Q: What does r2SCAN+rVV10 give for Mg3PN [P63/mmc]?
A: The volume of the unit cell (10 atoms) is 165.0 Å³.